lanthanum aluminum gallium oxide (La3Al2GaO9) (P-3m1) | PBE | unit cell volume (Z = 1) 170.5 Å³ | volume per atom 11.37 Å³
α-quartz silica (P3221) | PBEsol | unit cell volume 116.1 Å³ | number of formula units Z 3
intermetallic Cu2Co3Ni3 (P-4m2) | SevenNet-l3i5 (machine-learned potential) | cell volume (8 atoms) 88.99 Å³
CTGS (P321) | revPBE+D3 | cell volume 286.6 Å³ | number of formula units Z 1
cubic perovskite yttrium orthoaluminate (Pm-3m) | PBEsol | cell volume 49.65 Å³ | number of formula units Z 1
AlIn2NSb2 (P3m1) | PET-OMat-S (machine-learned potential) | cell volume (Z = 1) 160.4 Å³ | volume per atom 26.74 Å³
calcium lead selenide (CaPb3Se4) (Cmmm) | r²SCAN+rVV10 | cell volume V 452.8 Å³ | number of formula units Z 2
spinel cadmium chromium sulfide | PBEsol | unit cell volume 1048 Å³ | number of formula units Z 8
C32H22Br2O2 (P-1) | r²SCAN+D3(BJ) | cell volume V 589.2 Å³ | number of atoms in the cell 58
NiFeO4H2 (P1) | r²SCAN+rVV10 | cell volume V (8 atoms) 69.36 Å³ | volume per atom 8.670 Å³
NbOBr3 (Aem2) | PET-OMat-S+D3(BJ) (machine-learned potential) | unit cell volume (Z = 4) 629.0 Å³
intermetallic PtPd3 (Cmmm) | PET-OMat-S (machine-learned potential) | cell volume V 122.5 Å³ | number of formula units Z 2
lanthanum copper gold germanide (La4Cu2AuGe) (Pmm2) | r2SCAN | unit cell volume 211.4 Å³ | number of formula units Z 1
Ag2P2O7 (C2/m) | MACE-MPA-0 (machine-learned potential) | cell volume V 302.6 Å³ | number of formula units Z 2 | volume per atom 13.75 Å³
In4AlAs5 (I-4) | PBEsol | volume of the unit cell 539.3 Å³ | number of formula units Z 2
Na2SrSnCl6 (R3) | r²SCAN+rVV10 | unit cell volume (hexagonal axes, Z = 3) 823.7 Å³ | volume per atom 27.46 Å³
barium copper selenide (BaCuSe2) (P4/nmm) | r²SCAN+rVV10 | unit-cell volume 200.8 Å³ | number of formula units Z 2 | volume per atom 25.10 Å³
Sn3Bi2As6 (R3m) | r²SCAN+rVV10 | cell volume (hexagonal axes) 823.0 Å³ | number of formula units Z 3 | volume per atom 24.94 Å³
Sr2TiPbO6 (P4/mmm) | PBEsol | volume of the conventional unit cell 134.8 Å³ | number of atoms in the cell 10
intermetallic HfPdNi (I4mm) | r2SCAN | volume of the unit cell (6 atoms) 92.01 Å³ | volume per atom 15.33 Å³
WSnS2Se2 (P2/m) | rev-vdW-DF2 | unit-cell volume 135.0 Å³ | number of atoms in the cell 6
LaNiAlN (P4/nmm) | r2SCAN | volume of the unit cell (8 atoms) 128.9 Å³
ZrTe3 (P21/m) | r²SCAN+rVV10 | unit cell volume 236.2 Å³ | number of formula units Z 2
niobium cobalt arsenide (NbCoAs) (Pnma) | PBE | cell volume (12 atoms) 169.1 Å³